r2SCAN gives Fe₇Ge₃ (C2/m) an elastic stiffness C44 of 96.2 GPa, an elastic stiffness C55 of 42.7 GPa, an elastic stiffness C66 of 107 GPa, an elastic stiffness C15 of 15.5 GPa, an elastic stiffness C25 of 6.6 GPa and an elastic stiffness C35 of -17.7 GPa.

BLYP predicts that SrCa₂Mg₆Sb₆ (P-31m) has a harmonic mean of the directional hole effective masses of 0.234 m0 and an energy relative to the composition-weighted average of CaMg₂Sb₂ and SrMg₂Sb₂ in their P-3m1 forms of 3.482 meV per atom.

r2SCAN+rVV10 gives Fm-3m ErAs(100) on Amm2 KNbO3(100) (remark: this method failed a lab check: work of separation) an ideal work of separation of 0.59 J/m^2.

r2SCAN+U and HSE06 gives Ba₂VO₄ (Pnma) (remark: has imaginary modes) an optical permittivity ε_opt of 3.75, a refraction index of 1.94, a linear birefringence of 0.071, a below-gap reflectance of 0.102, an electronic polarizability of 13.7 Å³ per formula unit and a frequency of the highest polar LO mode of 806 cm^-1.

r2SCAN gives Cs₂LaU₃O₁₂ (R-3m) a ρλ product along the least favorable axis of 98.3 ×10⁻¹⁶ Ω m² and a degree of transport spin polarisation of -87 %.

r2SCAN+rVV10 with HSE06 band edges predicts that a ZrCl₂(0001) [R3m]/Si₂N₂O(010) [Cmc2₁] stack has a VBM of ZrCl₂ relative to Si₂N₂O of 3.37 eV and a CBM of ZrCl₂ relative to Si₂N₂O of -1.92 eV.

r2SCAN gives KNa₂GaO₃ (Pnma) (at T = 300 K) a median mean free path (MFP) of heat-conducting phonons of 12 nm, a median group velocity of heat-carrying phonons of 2.9 km s⁻¹ and a median τ of heat-carrying phonons of 4.6 ps.

r2SCAN predicts that HfPtZn₁₁ (C2/m) has an average volume per atom of 14.7 A^3/atom.

r2SCAN predicts that the (100) surface of MoCr2C (Cmcm) (ending in MoCr2C over MoCr2C) has a surface formation energy of 3.65 J/m^2.

r2SCAN gives KCuO₂ (Cmcm) a principal component of the electric field gradient at the potassium site of 1.01 ×10²¹ V/m², an electric field gradient asymmetry η at the potassium nucleus of 0.01, an absolute value of eQV_zz/h at the potassium nucleus of 1.47 MHz, a K NQR frequency ν_NQR (highest line) of 0.737 MHz, a principal component of the electric field gradient at the copper site of -10.9 ×10²¹ V/m² and an electric field gradient asymmetry η at the copper nucleus of 0.19.

r2SCAN predicts that La2CuGe3 (P-6m2) has a nearest-neighbour bond length d(Cu–Ge) of 2.49 angstrom, a closest Ge–Ge contact distance of 2.49 angstrom and a nearest-neighbour bond length d(La–Ge) of 3.23 angstrom.

r2SCAN gives neutral As on the C site (next to 6 Nb) in ZrNbCAs (P-3m1) (supercell size: 32 atoms, reference: pure elements) an E_form of 1.62 eV.

HSE06+SOC gives conduction electrons in naldrettite (Pd₂Sb) a Seebeck coefficient (1e+18 cm⁻³ doping, 600 K) of -2 μV K⁻¹, a Seebeck coefficient (1e+19 cm⁻³ doping, 600 K) of -2 μV K⁻¹, a Seebeck coefficient (1e+20 cm⁻³ doping, 600 K) of -2 μV K⁻¹ and a Seebeck coefficient (1e+21 cm⁻³ doping, 600 K) of 0 μV K⁻¹.

r2SCAN predicts that Sc₂Pd₄Al₃ (Cmce) has a ρλ product along the least favorable axis of 21.1 ×10⁻¹⁶ Ω m².

r2SCAN+U gives ErMnO3 (Pnma) (remark: 4f levels left out) an energy above the convex hull of 21 meV per atom, a mass density of 8.07 g/cm³ and a total magnetic moment μ_tot excluding 4f electrons of 4 μB per formula unit. Experiment gives ErMnO3 (hexagonal, P63cm) a density of 7.282 g/cm³ (X-ray diffraction).

SevenNet-0 (machine-learned potential) predicts that RuAu₃ (P-6m2) has a softest optical mode frequency at q = 0 (negative if unstable) of 29.17 cm^-1.